DFT results

When Ca2Sn2P3 [R-3m] is calculated with DFT-r2SCAN, the unit cell volume (hexagonal axes) is 515.6 Å³ and the number of formula units Z is 3. When KNbF6 [P42/mcm] is calculated with DFT-PBEsol, the unit cell volume is 270.0 Å³, the number of atoms in the cell is 16 and the volume per atom is 16.88 Å³. When SrLaGe [Pnma] is calculated with DFT-r2SCAN, the unit cell volume (12 atoms) is 389.0 Å³. We ran r2SCAN+U on orthorhombic Ni3(AsO4)2 and found that its unit cell volume (52 atoms) is 546.5 Å³. When KTl2NpBr6 [P21/c] is calculated with r2SCAN+U, the unit cell volume is 747.6 Å³ and the number of formula units Z is 2. We ran SevenNet-0 (machine-learned potential) on Pb2CdS3 [Immm] and found that its unit cell volume (12 atoms) is 299.8 Å³. When Ti3CBi [Cmcm] is calculated with r2SCAN+rVV10, the unit cell volume is 320.0 Å³ and the number of formula units Z is 4. We ran PBE+D3(BJ) on CdZnAsPS6 [P1] and found that its unit cell volume is 209.7 Å³, its number of atoms in the cell is 10 and its volume per atom is 20.97 Å³. We ran DFT-r2SCAN on HfPdAuIn [F-43m] and found that its unit cell volume is 292.6 Å³ and its number of formula units Z is 4. When L12 NbRu3 [Pm-3m] is calculated with MACE-MPA-0 (machine-learned potential), the unit cell volume is 60.28 Å³ and the number of atoms in the cell is 4. We ran MACE-MPA-0 (machine-learned potential) on Ir4HgTl3 [P4/mmm] and found that its unit cell volume is 144.1 Å³ and its number of atoms in the cell is 8. When B-Ta2O5 [C2/c] is calculated with DFT-r2SCAN, the unit cell volume is 336.8 Å³, the number of formula units Z is 4 and the volume per atom is 12.03 Å³. When Mg4Pd5Au [P4/mmm] is calculated with DFT-PBEsol, the unit cell volume (Z = 1) is 155.8 Å³. We ran DFT-r2SCAN on Cu2HfTeSe2 [C2/m] and found that its unit cell volume is 555.1 Å³ and its number of formula units Z is 4. We ran DFT-r2SCAN on Ta2ReIr5B [P4/nmm] and found that its unit cell volume (18 atoms) is 254.2 Å³. We ran DFT-PBEsol on YTaIr2Sb2 [Pmn21] and found that its unit cell volume (12 atoms) is 252.8 Å³. We ran r2SCAN+D4 on LaAsS [P21/m] and found that its unit cell volume (12 atoms) is 288.0 Å³ and its volume per atom is 24.00 Å³. When Hf2CuAuIn2 [P-4m2] is calculated with DFT-r2SCAN, the unit cell volume is 125.3 Å³, the number of formula units Z is 1 and the volume per atom is 20.88 Å³. When Ba3Ge2SiO9 [C2/c] is calculated with r2SCAN+rVV10, the unit cell volume (Z = 4) is 1059 Å³ and the volume per atom is 17.65 Å³. We ran PBE+D3(BJ) on Bi3SbSe2Te4 [Pm] and found that its unit cell volume is 312.8 Å³ and its number of formula units Z is 1. When Y2GaTe [Cmcm] is calculated with DFT-PBEsol, the unit cell volume is 407.6 Å³ and the number of atoms in the cell is 16. We ran r2SCAN+rVV10 on SnSiF [P-3] and found that its unit cell volume (Z = 6) is 394.2 Å³ and its volume per atom is 21.90 Å³. When Hf2ZrTiO8 [P-42m] is calculated with DFT (LDA), the unit cell volume is 124.3 Å³ and the number of formula units Z is 1. When MgAl [R-3m] is calculated with EAM (force field), the unit cell volume (hexagonal axes, 6 atoms) is 115.5 Å³. When InAl3As3Sb [R3m] is calculated with DFT-r2SCAN, the unit cell volume (hexagonal axes) is 620.4 Å³ and the number of formula units Z is 3. When CaY3S4 [I4/mmm] is calculated with DFT-r2SCAN, the unit cell volume is 342.2 Å³ and the number of formula units Z is 2. When Co2NiBeSi4 [R-3m] is calculated with DFT-r2SCAN, the unit cell volume (hexagonal axes) is 278.9 Å³, the number of formula units Z is 3 and the volume per atom is 11.62 Å³. We ran MACE-MPA-0 (machine-learned potential) on IrPtCu [C2/m] and found that its unit cell volume is 169.6 Å³, its number of formula units Z is 4 and its volume per atom is 14.14 Å³. We ran DFT-HSE06 on Li2GaScO4 [P2/m] and found that its unit cell volume is 75.66 Å³ and its number of atoms in the cell is 8. We ran PBE+D3(BJ) on telluronevskite (Bi3TeSe2) and found that its unit cell volume (Z = 2) is 366.6 Å³. When Ta4W2AuTe [Cmcm] is calculated with DFT-r2SCAN, the unit cell volume is 608.3 Å³ and the number of formula units Z is 4. We ran PET-MAD-S 1.6 (machine-learned potential) on CaZr5N6 [C2/m] and found that its unit cell volume (24 atoms) is 296.8 Å³.